PET-MAD-S 1.6+D3(BJ) (machine-learned potential) run on Ca2SeF2 in I4/mmm finished: unit-cell volume = 173.7 Å³, number of atoms in the cell = 10, volume per atom = 17.37 Å³